crystal	space group	theory	shear modulus [GPa]	Young's modulus [GPa]
monoclinic NbTlO2F2	Pc, #7	r2SCAN+rVV10	23	61